Calculated properties

| formula | symmetry | functional | result |
|---|---|---|---|
| rhombohedral Rb$_{6}$(AsF$_{6}$)F$_{6}$ | R$\bar{3}$ | HSE06 hybrid DFT | size of the largest magnetic moment inside any fluorine atomic sphere 0.17 μB |
| orthorhombic BiSc$_{2}$OsO$_{8}$ | Cmmm | HSE06 hybrid DFT | size of the largest magnetic moment inside any osmium atomic sphere 0.51 μB |
| orthorhombic SrV$_{2}$O(PO$_{4}$)$_{2}$ | Pnma | HSE06 hybrid DFT | size of the largest magnetic moment inside any vanadium atomic sphere 1.59 μB |
| Na2Cu(SeO4)2 | P-1 | HSE06 hybrid DFT | size of the largest magnetic moment inside any copper atomic sphere 0.76 μB |
| Y2V2O7 | Fd-3m | HSE06 hybrid DFT | size of the largest magnetic moment inside any vanadium atomic sphere 0.83 μB |
| Sr2RhIr3As4 | P-4m2 | HSE06 hybrid DFT | size of the largest magnetic moment inside any rhodium atomic sphere 0.39 μB; size of the largest magnetic moment inside any iridium atomic sphere 0.22 μB |
| Cs2CeFe2O6 | R-3m | HSE06 hybrid DFT | size of the largest magnetic moment inside any iron atomic sphere 3.61 μB; size of the largest magnetic moment inside any oxygen atomic sphere 0.20 μB |
| triclinic KFeH$_{4}$P$_{4}$O$_{14}$ | P$\bar{1}$ | HSE06 hybrid DFT | size of the largest magnetic moment inside any iron atomic sphere 4.12 μB |